Ti2InGa (space group P4/mmm) / r2SCAN / NN Ti–Ga separation 2.76 Å / minimum In–In interatomic distance 2.90 Å
Ag2HgSnTe3S (space group Cm) / r2SCAN + spin-orbit coupling (remark: The undoped crystal's own electrons and holes change the coefficient by 10 μV/K or more up to 10¹⁸ per cm³ at 300 K, up to 10¹⁹ at 600 K and up to 10²⁰ at 900 K, and the second set's often at heavier doping and lower temperature too. Those values, of which some even have their sign reversed, hang on the gap, and on giving electrons and holes the same relaxation time. r2SCAN usually makes a gap too narrow. HSE06 gives these bands a gap of 0.43 eV) / intrinsic conductivity per unit relaxation time (σ/τ) at T = 300 K 0.053 ×10¹⁸ per Ω m s / intrinsic conductivity per unit relaxation time (σ/τ) at T = 600 K 0.65 ×10¹⁸ per Ω m s / intrinsic conductivity per unit relaxation time (σ/τ) at T = 900 K 2.2 ×10¹⁸ per Ω m s
BaSr3Sb2O (100) surface (space group I4mm), 9.9 Å thick film / PBEsol / surface electron affinity (EA) 2.13 eV
perovskite BaHfS3 / r2SCAN / most intense Raman peak 140 cm^-1 / area fraction of the most intense Raman line in per cent 21 / Raman scattering efficiency S of the strongest mode 450 ×10⁻⁹ per cm per sr / Raman efficiency (total) 2200 ×10⁻⁹ per cm per sr / Tr(ε∞)/3 7.61